We ran r2SCAN on ScNbAl2 (P4/mmm, No. 123) and found that its plasma frequency is 4.73 eV, its root mean square (RMS) electron velocity on the Fermi surface is 4.55 ×10⁵ m/s, its ρλ is 10.6 ×10⁻¹⁶ Ω m², its lowest plasma frequency ω_p is 4.71 eV, its Drude plasma energy (maximum over directions) is 4.74 eV and its ρλ product along the best axis is 10.4 ×10⁻¹⁶ Ω m².
We ran r2SCAN on Mg4Ni5Sn6 (R3m, No. 160) and found that its plasma frequency is 5.92 eV, its root mean square (RMS) electron velocity on the Fermi surface is 7.47 ×10⁵ m/s, its ρλ is 10.7 ×10⁻¹⁶ Ω m², its lowest plasma frequency ω_p is 5.28 eV, its Drude plasma energy (maximum over directions) is 6.21 eV and its ρλ product along the best axis is 9.69 ×10⁻¹⁶ Ω m².